Formula & Space group & Functional & Remark & Net magnetic moment [μB/formula unit] \\
\hline
molybdenum diphosphide & C2/m & r2SCAN+rVV10 & - & 0.00 \\
Ti5Cr3C2N2 & C2 & HSE06 & doubtful; another spin order may be lower & 4.16 \\
CrAs2O7 & P2_1 & r2SCAN & - & 2.0 \\
Sr2TaO3N & P4_2/m & r2SCANh & - & 0.00 \\
NbN & R-3m & r2SCAN & - & 0.00 \\
double perovskite barium indium tantalate & - & HSE06 & - & 0.00 \\
Li2FeGaO4 & Pc & r2SCAN+U & - & 0.00 \\
Ba2HfTe2Se2 & Pbam & r2SCAN+rVV10 & - & 0.00 \\
VFe2Hf & Fm-3m & TPSS & - & 1.03 \\
Pb2TiNbO6 & P4/mmm & TPSS & - & 0.31 \\
Sc6Ta3C6S2Br & P-3m1 & r2SCAN & - & 0.00 \\
CsNb2VO8 & P-3 & r2SCAN & - & 0.00 \\
Pt4Ge & P-4m2 & r2SCAN & - & 0.00 \\
MgBeAlCl7 & R3 & r2SCAN+rVV10 & - & 0.00 \\
Sr2NiFeO6 & Fm-3m & r2SCAN & - & 4.44 \\
CrMnPBi & P3m1 & PBEsol & another spin order may be lower & 4.81 \\
NaCeFe4As4 & Cmmm & r2SCAN & - & 0.00 \\
CrFePt2 & C2/m & TM & doubtful; another spin order may be lower & 2.39 \\
TlO(OH) & Pnma & r2SCAN+rVV10 & - & 0.00 \\
anatase (titania) & - & HSE06 & - & 0.00 \\
pyrophanite (TiMnO3) & - & PBE & not the ground state & 5.0 \\
bismuth selenoiodide & P6_3mc & HSE06+D3 & - & 0.00 \\
Cs4Ti2S7 & C2 & r2SCAN+rVV10 & - & 0.00 \\
TlSe-type thallium indium disulfide & - & r2SCAN & - & 0.00 \\